Computed values

## beta-Ga2O3, pair made of tin replacing gallium and calcium replacing gallium
HSE results
pair binding energy ((Ca_Ga-Sn_Ga)^{+1} formed from Ca_Ga^{0} + Sn_Ga^{+1}, positive if bound): 0.16 eV
pair binding energy ((Ca_Ga-Sn_Ga)^{0} formed from Ca_Ga^{-1} + Sn_Ga^{+1}, positive if bound): 0.46 eV

## InSb2S4Cl (C2/m)
r²SCAN+rVV10 results
remark: without LO-TO splitting
maximum zone-center phonon frequency (no LO-TO splitting): 343 1/cm

## cubic perovskite SrSiO3, uniaxial strain ∥ [110]: -2.4%
r²SCAN results
strain energy Es: 7.947 meV atom⁻¹
tension-positive uniaxial stress: -10.76 GPa

## NiPd5 (P4/mmm)
r²SCAN+SOC results
spin magnetization μ₀M: 0.37 T

## Ti4As3 (I-43d), manganese replacing titanium, substitution level 1/16
LDA results
N(E) within ~0.4 eV of EF: 0.813 states/eV per atom
near-EF spin polarization: -1.47 %
total magnetic moment per cell: 3.719 Bohr magnetons
largest on-site spin moment: 3.518 Bohr magnetons

## C10H11BrO3 (Cc)
r²SCAN+rVV10 results
energy separation between the two highest valence bands: 0.00 eV

## AgPdCuSn (I-4m2)
HSE results
N(E) within ~0.2 eV of EF: 0.296 states/eV per atom
average vF: 11.28 10⁵ m/s

## ZrV3O9 (Cc)
r²SCAN+U and HSE06 results
remark: signs depend on the cell's orientation
piezoelectric charge constant (d31): -2.3 pC/N
piezoelectric charge constant (d32): -2.6 pC/N
piezoelectric charge constant (d33): 1.9 pC/N
piezoelectric charge constant (d35): -0.1 pC/N

## GeSi7 (P-43m)
r²SCAN results
E above hull: 4 meV atom⁻¹
crystal binding energy relative to isolated atoms: 4.57 eV/atom
density: 2.73 g/cm3

## WAlN2 (P3m1)
GGA-PBEsol results
elastic stiffness coefficient c13: 161.7 GPa
elastic stiffness coefficient c33: 577.7 GPa
elastic stiffness coefficient c44: 70.27 GPa
direction-averaged Drude plasma frequency: 3.468 eV
intraband plasma frequency ωp (E ∥ ab): 3.226 eV
Drude ħω_p (c-axis component): 3.907 eV

## La11Co4Ga9 (Cmmm)
r²SCAN results
g(EF): 0.66 per eV per atom

## MgZr4N5 (C2/m)
r²SCAN results
bulk modulus K: 238 GPa